As4Ba2Ga2Mg (C2/m), at 300 kelvin by r2SCAN+rVV10 -> 50% thermal conductivity accumulation frequency at 100 nm grain size 50 cm^-1, 90% thermal conductivity accumulation frequency at 100 nm grain size 121 cm^-1
Na4Ga3Ge3O12Cl (P-43n), at 300 K by r2SCAN -> 50% thermal conductivity accumulation frequency at 100 nm grain size 50 cm^-1, 90% thermal conductivity accumulation frequency at 100 nm grain size 134 cm^-1
melilite-type Ba2MnO7Si2, at 600 kelvin by r2SCAN+U -> 50% thermal conductivity accumulation frequency at 100 nm grain size 48 cm^-1, 90% thermal conductivity accumulation frequency at 100 nm grain size 255 cm^-1
HoWB4 (Pbam), at 300 K by r2SCAN -> 50% thermal conductivity accumulation frequency at 100 nm grain size 107 cm^-1, 90% thermal conductivity accumulation frequency at 100 nm grain size 193 cm^-1
NaO6ScSi2 pyroxene, at 600 kelvin by r2SCAN -> 50% thermal conductivity accumulation frequency at 100 nm grain size 138 cm^-1, 90% thermal conductivity accumulation frequency at 100 nm grain size 577 cm^-1
Ca4LuO(BO3)3 (Cm), at 300 K by r2SCAN -> 50% thermal conductivity accumulation frequency at 100 nm grain size 87 cm^-1, 90% thermal conductivity accumulation frequency at 100 nm grain size 285 cm^-1
BNd3O9W (P63), at 600 kelvin by r2SCAN -> 50% thermal conductivity accumulation frequency at 100 nm grain size 50 cm^-1, 90% thermal conductivity accumulation frequency at 100 nm grain size 242 cm^-1
Cl3RbV (P63/mmc), at 300 kelvin by r2SCAN+U+rVV10 -> 50% thermal conductivity accumulation frequency at 100 nm grain size 128 cm^-1, 90% thermal conductivity accumulation frequency at 100 nm grain size 274 cm^-1